Within r²SCAN, sulvanite Cu₃NbSe₄ in No. 215 is found to have a mean Cu on-site force constant of 76 N/m, a mean Nb on-site force constant of 351 N/m and a mean Se on-site force constant of 146 N/m.

SSiZr in No. 129 was studied in r²SCAN, where its mean Zr on-site force constant equals 210 N/m, its mean Si on-site force constant equals 160 N/m and its mean S on-site force constant equals 149 N/m.

AgO₈S₂V in No. 12 was studied in r2SCAN+U, where its mean Ag on-site force constant equals 42 N/m, its mean V on-site force constant equals 322 N/m, its mean S on-site force constant equals 1185 N/m and its mean O on-site force constant equals 361 N/m.

MgZnTeSe in R3m was studied in r2SCAN+rVV10, where its mean Mg on-site force constant equals 90 N/m, its mean Zn on-site force constant equals 93 N/m, its mean Te on-site force constant equals 121 N/m and its mean Se on-site force constant equals 115 N/m.